Crystal, Symmetry, System, Theory, Result, measured
γ-Zn3(PO4)2, P21/c, -, r²SCAN, ρ_calc 4.02 g cm⁻³; signed distance to the hull of all other phases (positive above) -17 meV per atom; atomisation energy per atom 4.71 eV per atom, Zn3(PO4)2 (monoclinic): density = 4 g/cm³ (288 K)
IrIn6, #123, -, r²SCAN, hyperbolic bandwidth 0.00 eV; ⟨ε2^inter⟩ (800–2500 nm) 71, -
Cs3TlF4, #160, ε_biax = +1% in the (0001) plane, PET-MAD-S 1.6 (machine-learned potential), wavenumber of the lowest-lying optical phonon at the Brillouin zone centre (negative if imaginary) 24.50 1/cm, -
Au8Zn, Immm, -, r²SCAN, density of states at the Fermi energy 0.29 per eV per atom, -
C12H12CdI2N2, #15, -, r2SCAN+rVV10, ratio of bulk to shear moduli (K/G) 2.63; longitudinal speed of sound 2.67 km s⁻¹; transverse wave speed cT 1.34 km s⁻¹; mean sound velocity vm 1.51 km s⁻¹; Debye temperature θD 195 K; minimum lattice thermal conductivity κ_min 0.57 W m-1 K-1, -
PdS2Cl6, #2, -, r2SCAN + spin-orbit coupling, VB spin splitting 0.00 meV; linear-in-k valence-band spin-splitting parameter 0.00 eV Å; conduction-band spin splitting Δc 0.00 meV; conduction-band spin-splitting coefficient α 0.00 eV Å, -
Cs3Ag2InF9, #164, -, r²SCAN, electron occupation of the 5p subshell per indium atom 0.6; mean energy of the filled indium 5p states measured from the Fermi level -5.45 eV; electron occupation of the 2p subshell per fluorine atom 5.7; mean energy of the filled fluorine 2p states measured from the Fermi level -3.78 eV, -
zinc triflate, #148, -, HSE06, calculated monolayer bandgap Eg 8.13 eV, -
Co3In7, #229, -, r²SCAN, modulus of rigidity 43 GPa; E 109 GPa, -
Ba2CoAl, #160, -, r²SCAN, Debye temperature ΘD from the average sound velocity 95.18 K, -
Na4FePtO6, #5, -, r2SCAN+U, formation energy from the elements -1.5 eV per atom, -
Al6Si5, #167, +1% axial strain in the [0001] direction, LDA, me* 0.23 m_0, -
CsSnH, #11, -, HSE06, calculated energy band gap 1.0 eV, -
MgNi5As4, I41md, -, r2SCAN+rVV10, atomic volume 14 Å^3/atom, -
RbYIn2Br6, #146, -, SevenNet-l3i5 (machine-learned potential), formation energy from the elements -1.5 eV per atom, -
BaSn3S4, #63, -, r2SCAN+rVV10, conduction-band effective mass along b 0.20 m_0; electron effective mass along a 0.24 m_0; effective electron mass in the c direction 1.0 m_0, -